Simulation summary

Calculations on CoPtNi2Si4 (I4mm) with MACE-MPA-0 (machine-learned potential) yield a cell volume of 198.7 Å³ and a number of atoms in the cell of 16.
With DFT (PBEsol), we obtain for MnFe2Ni3 (Amm2) a cell volume of 130.2 Å³ and a number of formula units Z of 2.
With SevenNet-l3i5 (machine-learned potential), we obtain for PdIn2 (I4/mcm) a cell volume of 251.7 Å³ and a number of atoms in the cell of 12.
With PET-OMat-S (machine-learned potential), we obtain for Pb2SeTe (P4/mmm) a cell volume of 131.5 Å³ and a number of formula units Z of 1.
Calculations on nitratine (NaNO3) with DFT (PBEsol) yield a cell volume (hexagonal axes) of 372.2 Å³ and a number of formula units Z of 6.
With r2SCAN meta-GGA, we obtain for Cu4ZnAl (C2/m) a cell volume of 146.6 Å³ and a number of formula units Z of 2.
Calculations on TlCl (Fm-3m) with DFT (PBE) yield a cell volume (8 atoms) of 278.7 Å³.
Calculations on Ta2GaC (R-3m) with r²SCAN+D3(BJ) yield a cell volume (hexagonal axes, 12 atoms) of 170.2 Å³.